First-principles data

PET-OMat-S (machine-learned potential) run on Cd1 Ge1 Mg1 in F-43m finished: volume of the conventional unit cell = 273.1 Å³, number of formula units Z = 4, volume per atom = 22.76 Å³
r2SCAN run on Ag1 Ga1 Te3 Zn1 in C2221 finished: unit cell volume = 718.6 Å³, number of formula units Z = 4
HSE06 run on Be2 O4 Si1 in Pmn21 finished: volume of the unit cell = 122.4 Å³, number of atoms in the cell = 14, volume per atom = 8.740 Å³
PBEsol run on BaSrZr2O6 in Amm2 finished: cell volume = 287.4 Å³, number of formula units Z = 2